First-principles data

When orthorhombic Ga3Ir2Ru (Cmmm) is calculated with r²SCAN, the states at the Fermi level per eV per atom of its element (Ru 4d) is 0.31, the states at the Fermi level per eV per atom of its element (Ir 5d) is 0.21, the states at the Fermi level per eV per atom of its element (Ga 4s) is 0.018 and the states at the Fermi level per eV per atom of its element (Ga 4p) is 0.077. When monoclinic CoTeSe2 (C2/m) is calculated with r²SCAN, the field gradient Vzz (Co) is 3.22 ×10²¹ V/m², the field gradient's asymmetry (Co) is 0.10, the quadrupole coupling size (Co) is 32.7 MHz, the highest NQR line (Co) is 7.00 MHz, the field gradient Vzz (Te) is 59.6 ×10²¹ V/m² and the field gradient's asymmetry (Te) is 0.06.